DFT results

PET-MAD-S 1.6+D3(BJ) (machine-learned potential) run on Ag3TaSe4 [P-43m] finished: conventional cell volume (Z = 1) = 234.6 Å³
optPBE-vdW run on PdPtNi2GeSi [#99] finished: conventional cell volume = 81.61 Å³, number of formula units Z = 1
PBEsol run on A15 V3Au finished: conventional cell volume = 111.2 Å³, number of atoms in the cell = 8, volume per atom = 13.89 Å³
PET-MAD-S 1.6 (machine-learned potential) run on HfSi2N4 [#122] finished: conventional cell volume (28 atoms) = 291.7 Å³
MACE-MPA-0 (machine-learned potential) run on vacancy-ordered double perovskite Cs2PtCl6 [Fm-3m] finished: conventional cell volume = 1224 Å³, number of atoms in the cell = 36
PET-OMAD-S (machine-learned potential) run on Cs2Na2Mg4Sb3As [#107] finished: conventional cell volume = 773.6 Å³, number of atoms in the cell = 24
r²SCAN+rVV10 run on Li2ZnS2 [#115] finished: conventional cell volume = 83.65 Å³, number of atoms in the cell = 5
PBE run on GeZnO2 [P-4m2] finished: conventional cell volume = 57.91 Å³, number of formula units Z = 1, volume per atom = 14.48 Å³
r²SCAN+rVV10 run on Mg2Ti6Zn [#139] finished: conventional cell volume (18 atoms) = 318.2 Å³
r2SCAN run on LiVAlH6 [#163] finished: conventional cell volume (18 atoms) = 146.2 Å³
r2SCAN run on Rb2Ba22Si8O39 [P2/m] finished: conventional cell volume (Z = 1) = 1199 Å³, volume per atom = 16.89 Å³
HSE06 run on SrGaBS4 [P4/nbm] finished: conventional cell volume = 319.6 Å³, number of atoms in the cell = 14, volume per atom = 22.83 Å³
PBEsol run on Au2Cu3 [#166] finished: conventional cell volume (hexagonal axes) = 218.7 Å³, number of formula units Z = 3, volume per atom = 14.58 Å³
r²SCAN+rVV10 run on C12H12ClNO3 [#2] finished: conventional cell volume (Z = 2) = 553.9 Å³, volume per atom = 9.550 Å³
PBE run on SnSi2 [#119] finished: conventional cell volume (Z = 4) = 302.1 Å³, volume per atom = 25.17 Å³
MACE-MPA-0+D3(BJ) (machine-learned potential) run on sodium lanthanum titanate [#123] finished: conventional cell volume = 117.4 Å³, number of formula units Z = 1, volume per atom = 11.74 Å³
PBEsol run on HfZrTi2O8 [#1] (remark: doubtful: the pseudopotential, basis or grid may have caused an error) finished: conventional cell volume = 129.5 Å³, number of formula units Z = 1
r2SCAN run on SiSn [I-4] finished: conventional cell volume (20 atoms) = 536.6 Å³
r2SCAN run on TaMoGaB3 [#63] finished: conventional cell volume = 248.6 Å³, number of formula units Z = 4
r2SCAN run on SrMnGe [#129] finished: conventional cell volume (Z = 2) = 144.6 Å³
MACE-MPA-0 (machine-learned potential) run on KAuC2N2 [R-3] finished: conventional cell volume (hexagonal axes) = 1272 Å³, number of atoms in the cell = 54
HSE06+D3 run on AsPS4 [#20] finished: conventional cell volume = 571.9 Å³, number of formula units Z = 4, volume per atom = 23.83 Å³
HISS run on TiTa2N [#129] finished: conventional cell volume (8 atoms) = 112.3 Å³, volume per atom = 14.04 Å³
rVV10 run on α-indium(III) telluride finished: conventional cell volume (180 atoms) = 6704 Å³